Simulation summary

- Ag2HgSnSTe3 [Cm]: PET-OMat-S (machine-learned potential) softest optical mode frequency at q = 0 (negative if unstable) 21.04 cm⁻¹
- TiCu5 [F-43m]: PBEsol softest optical mode frequency at q = 0 (negative if unstable) 70.73 cm⁻¹, electron-phonon coupling constant λ 0.930, mean free path of electrons at 300 K 1.542 nm
- SrIn2P2 [R-3m]: r2SCAN softest optical mode frequency at q = 0 (negative if unstable) 63.24 cm⁻¹
- Sr2SiF8 [C2/m], +3% [001] uniaxial strain, lateral dimensions fixed: SevenNet-l3i5 (machine-learned potential) softest optical mode frequency at q = 0 (negative if unstable) 78.17 cm⁻¹